| compound | symmetry | theory | result |
|---|---|---|---|
| OSSb | I4/mmm | MS0 | unit cell volume 210.2 Å³; number of formula units Z 4; volume per atom 17.52 Å³ |
| C6Ta5Zr | P-3m1 | PET-OMat-S (machine-learned potential) | cell volume (Z = 1) 137.8 Å³ |
| SmNi6Sn6 | P6/mmm | DFT-PBE | volume of the unit cell (13 atoms) 223.9 Å³; volume per atom 17.22 Å³ |
| Tl2UCl4F2 | C2/m | r²SCAN+rVV10 | volume of the conventional unit cell (Z = 2) 454.7 Å³ |
| MnHgSe2 | R-3m | DFT (LDA) | volume of the conventional unit cell (hexagonal axes, 12 atoms) 248.5 Å³ |
| Cs4CaHg3F12 | Im-3m | DFT-r2SCAN | unit-cell volume 762.4 Å³; number of formula units Z 2 |
| AlGaN2 | Pmn21 | DFT-PBE | cell volume 89.61 Å³; number of formula units Z 2; volume per atom 11.20 Å³ |
| FO5RbSb2 | I41md | r²SCAN+rVV10 | volume of the unit cell 542.9 Å³; number of formula units Z 4 |
| AgRhSr2 | P4/mmm | DFT-r2SCAN | unit cell volume 104.8 Å³; number of formula units Z 1; volume per atom 26.19 Å³ |
| MoNiTa2 | P4/mmm | PET-OMat-S (machine-learned potential) | unit cell volume (4 atoms) 62.97 Å³ |
| In2PdPt | P4/mmm | DFT-r2SCAN | unit cell volume 70.22 Å³; number of atoms in the cell 4 |
| Al4Ir5Mo2Ru | I4/mmm | optPBE-vdW | unit-cell volume 341.1 Å³; number of formula units Z 2 |
| Ag2Mg3P2Se | P4/mmm | SevenNet-l3i5 (machine-learned potential) | cell volume 148.5 Å³; number of formula units Z 1 |
| B2N4Sr3 | P212121 | DFT-r2SCAN | volume of the conventional unit cell (Z = 4) 586.4 Å³ |
| IrPtSi2 | Pmc21 | DFT-HSE06 | unit-cell volume (Z = 2) 115.7 Å³ |
| orthorhombic LaYO3 | Pnma | DFT-PBEsol | volume of the conventional unit cell 299.0 Å³; number of atoms in the cell 20 |